HSE06 hybrid DFT predicts that FeLa2TiO6 in P21/c has a unit cell volume of 248.6 Å³ and a number of atoms in the cell of 20. rVV10 predicts that pyrite-type NiS2 in Pa-3 has a unit-cell volume of 186.4 Å³ and a number of formula units Z of 4. LAK gives MgAlIn2 in I-4m2 a unit cell volume (Z = 2) of 181.0 Å³. r2SCAN meta-GGA predicts that NbSi2N4 in P-6m2 has a conventional cell volume (7 atoms) of 82.11 Å³. r2SCAN meta-GGA gives CePtBi in P63mc a cell volume V of 153.2 Å³ and a number of formula units Z of 2. r2SCAN meta-GGA predicts that CaNi3Zn2 in Cmmm has a unit cell volume (12 atoms) of 174.4 Å³. HSEsol predicts that MnFe4Pt3 in Pmm2 (remark: not the ground state; doubtful: this method may have relaxed the cell to another structure than the given one) has a conventional cell volume of 110.6 Å³ and a number of atoms in the cell of 8. r²SCAN+rVV10 gives NaRaBiTe3 in Cmcm a conventional cell volume of 846.5 Å³, a number of formula units Z of 4 and a volume per atom of 35.27 Å³. PET-OMat-S (machine-learned potential) predicts that AuInSn in F-43m has a cell volume V (12 atoms) of 306.7 Å³. DFT (PBEsol) gives Ba5SrSe2Te4 in C2/m a unit-cell volume of 928.4 Å³, a number of formula units Z of 2 and a volume per atom of 38.68 Å³. PET-MAD-S 1.6 (machine-learned potential) predicts that TlAlO2 in Fd-3m has a volume of the unit cell (32 atoms) of 511.9 Å³ and a volume per atom of 16.00 Å³. r2SCAN meta-GGA gives Pd8Zn2Sb in C2/m a cell volume (Z = 2) of 332.9 Å³. r2SCAN meta-GGA gives Zn4MnS5 in P3m1 a conventional cell volume (20 atoms) of 399.0 Å³. r²SCANh gives MoIn26SnP26 in F-43m a unit cell volume (Z = 4) of 5605 Å³. r2SCAN meta-GGA gives KIOF4 in P1 a conventional cell volume (Z = 1) of 133.7 Å³. MACE-MPA-0 (machine-learned potential) gives Tl2MnSnS4 in I-42m a unit cell volume (16 atoms) of 428.4 Å³. r²SCAN+rVV10 predicts that Sc3Ag4Zn2 in Cccm has a volume of the conventional unit cell (Z = 4) of 652.0 Å³. MACE-MPA-0 (machine-learned potential) gives MnB2VO6 in R-3 a cell volume (hexagonal axes) of 293.8 Å³, a number of atoms in the cell of 30 and a volume per atom of 9.792 Å³. r2SCAN meta-GGA gives Ag2CrO2 in P-3m1 a volume of the conventional unit cell (5 atoms) of 65.15 Å³. DFT (PBEsol) predicts that CrHfN2 in I41/amd has a conventional cell volume of 162.4 Å³ and a number of formula units Z of 4. r2SCAN meta-GGA gives BiCuS2 in P-3m1 a volume of the unit cell (8 atoms) of 177.5 Å³. r2SCAN meta-GGA gives Ca10VO4(PO4)5F2 in Pm a cell volume V of 530.0 Å³ and a number of atoms in the cell of 42. r2SCAN meta-GGA predicts that monoclinic HfF4 has a cell volume V of 722.4 Å³ and a number of formula units Z of 12. DFT (PBE) predicts that LiScZn2Si2 in P-3m1 has a unit-cell volume (Z = 1) of 95.22 Å³. DFT (PBEsol) gives Ca2Rh2Fe2AsP3 in C2 a unit cell volume of 305.3 Å³ and a number of formula units Z of 2. HSE06 hybrid DFT gives Mg4HgSTe4 in R3m a unit cell volume (hexagonal axes) of 951.3 Å³ and a number of formula units Z of 3. HSE06 hybrid DFT predicts that BaNaN in I4mm has a unit cell volume of 123.4 Å³ and a number of formula units Z of 2. r²SCANh predicts that hexagonal Laves phase CaMg2 has a unit cell volume of 340.4 Å³ and a number of formula units Z of 4. r2SCAN meta-GGA gives Mn7C in I4/mmm a unit-cell volume of 210.6 Å³, a number of formula units Z of 2 and a volume per atom of 13.16 Å³. BEEF-vdW predicts that CuIn2AsSe2 in I-4m2 has a unit cell volume (12 atoms) of 330.2 Å³. PET-OMat-S (machine-learned potential) gives Fe2Pd9Cu in P4/mmm a unit cell volume (Z = 1) of 175.5 Å³. HSE06 hybrid DFT gives Ga2BSb3 in Imm2 a unit cell volume of 297.4 Å³ and a number of formula units Z of 2.